First-principles data

Crystal; Symmetry; Method; Result
Pu(SeO3)2; #14; r2SCAN+U; saturation magnetisation μ_0M_s 0.35 T
Li2V(CO3)(PO4); #4; r2SCAN+U; saturation magnetisation μ_0M_s 0.18 T
C14H28CoN2O12; #2; r2SCAN+U+rVV10; saturation magnetisation μ_0M_s 0.072 T
MnNi14Pt; #38; r2SCAN; "saturation magnetisation μ_0M_s 0.93 T; spin polarization at the Fermi level -71 %"
Sc3ZrNi; #12; r2SCAN; "saturation magnetisation μ_0M_s 0.067 T; spin polarization at the Fermi level 8 %"
Ba9Sr2Ca; #123; r2SCAN; "saturation magnetisation μ_0M_s 0.010 T; spin polarization at the Fermi level 22 %"
Ba3Ru2O7; #139; r2SCAN; "saturation magnetisation μ_0M_s 0.28 T; spin polarization at the Fermi level -77 %"
MnCo2Ni8; #12; r2SCAN; "saturation magnetisation μ_0M_s 1.28 T; spin polarization at the Fermi level -64 %"
Hf2ZrCo3; #65; r2SCAN; "saturation magnetisation μ_0M_s 0.35 T; spin polarization at the Fermi level 60 %"
Mg2Mn3O8; Pmn21; r2SCAN+U; saturation magnetisation μ_0M_s 0.79 T
Sc3Hf3FeAs2; #189; r2SCAN; "saturation magnetisation μ_0M_s 0.21 T; spin polarization at the Fermi level 18 %"
Sr3CaSb2; #72; r2SCAN+rVV10; "saturation magnetisation μ_0M_s 0.11 T; spin polarization at the Fermi level 87 %"
MnRu2Ir5; #139; r2SCAN; "saturation magnetisation μ_0M_s 0.26 T; spin polarization at the Fermi level 9 %"
Mn2FeNiN; P4/mmm; r2SCAN; "saturation magnetisation μ_0M_s 2.13 T; spin polarization at the Fermi level -34 %"
LaZr9O20; #1; r2SCAN; saturation magnetisation μ_0M_s 0.033 T
CoCrI6; #15; r2SCAN+U+rVV10; "saturation magnetisation μ_0M_s 0.22 T; spin polarization at the Fermi level 95 %"